Calculated properties

When ZrRhSb (F-43m, No. 216) is calculated with HSE06 with spin–orbit coupling, the undoped conductivity over relaxation time (900 K) is 0.0016 ×10¹⁸ per Ω m s.
We ran r2SCAN meta-GGA on NaRaH3 (Pm-3m) and found that its mean Bader charge (Na) is 0.80 e, its mean Bader charge (Ra) is 1.46 e and its mean Bader charge (H) is -0.76 e.
We ran HSE06 hybrid DFT on Cs2TbYS4 (P-3m1, No. 164) (remark: 4f levels left out) and found that its computed band gap is 3.09 eV.
We ran r2SCAN meta-GGA on Sr2MgIn (P4/mmm, No. 123) and found that its nearest neighbours (Sr–In) is 3.55 Å and its nearest neighbours (Sr–Mg) is 3.55 Å.
We ran PBE0 on the La–Y complex (La_Zr–Y_Hf) in ordered Hf0.5Zr0.5O2 (Pc, No. 7) (an ordered alloy) (remark: the host may rearrange around La_Zr–Y_Hf(+1); the host may rearrange around La_Zr(+1)) and found that its binding energy (positive if they attract) (La_Zr(+1) + Y_Hf(0) → La_Zr–Y_Hf(+1)) is 0.85 eV.
We ran r2SCAN+U on CrF2 (P21/c, No. 14) and found that its site moments (Cr) is 3.12 μB. Experiment gives it an ordered moment of 3.96 μB (for Cr, 4.2 K).
We ran the Boltzmann equation for a metal (on r2SCAN's electron-phonon coupling, with PBEsol's spin-orbit correction) on Sc3Te2S2 (C2/m, No. 12) and found that its mean free path of electrons at 300 K in r2SCAN, with any correction for spin-orbit coupling is 8.0 nm, its phonon-limited resistivity at 300 K in r2SCAN, with any correction for spin-orbit coupling is 42.58 μΩ cm, its resistivity at 300 K of a square wire 8 nm wide in r2SCAN, with any correction for spin-orbit coupling is 50.7 μΩ cm, its Drude lifetime of the electrons at 300 K in r2SCAN, with any correction for spin-orbit coupling is 15.0 fs, its ratio of the highest to the lowest resistivity by direction is 2.08 and its phonon-limited resistivity at 300 K along the best direction is 30.40 μΩ cm.
We ran r2SCAN meta-GGA on Ti2Co2CuAl5 (P4/mbm) and found that its states at the Fermi level per eV per atom of its element (Ti 3d) is 0.68, its states at the Fermi level per eV per atom of its element (Co 3d) is 0.46, its states at the Fermi level per eV per atom of its element (Cu 3d) is 0.070 and its states at the Fermi level per eV per atom of its element (Al 3p) is 0.18.